rhombohedral Rb3K2AuSb2 (R-3m, #166) | r2SCAN+rVV10 | mean Rb Bader volume: 31.6 Å³ | mean K Bader volume: 24.3 Å³ | mean Au Bader volume: 38.0 Å³ | mean Sb Bader volume: 60.0 Å³